{"compound": "YSc₂SbTe₂", "space_group": "P6₃/mmc", "method": "DFT (r2SCAN)", "energy width of the hyperbolic regime [eV]": 0.00, "C*ab": 4, "CIE 1976 lightness (L*)": 61, "a* (redness/greenness)": 4, "colour coordinate b*": -2, "minimum plasma energy over polarizations [eV]": 3.06}
{"compound": "Zr2NCl2", "space_group": "P-3m1", "method": "DFT (r2SCAN)", "energy width of the hyperbolic regime [eV]": 1.22, "C*ab": 8, "CIE 1976 lightness (L*)": 73, "a* (redness/greenness)": -1, "colour coordinate b*": 8, "minimum plasma energy over polarizations [eV]": 0.42}
{"compound": "Sr-Cu-Sn compound SrCuSn₂", "space_group": "Cmcm", "method": "DFT (r2SCAN)", "energy width of the hyperbolic regime [eV]": 0.00, "C*ab": 4, "CIE 1976 lightness (L*)": 76, "a* (redness/greenness)": -1, "colour coordinate b*": 3, "minimum plasma energy over polarizations [eV]": 2.45}
{"compound": "theta-tantalum nitride", "space_group": "P6̄m2", "method": "DFT (r2SCAN)", "energy width of the hyperbolic regime [eV]": 0.00, "CIE 1976 lightness (L*)": 71}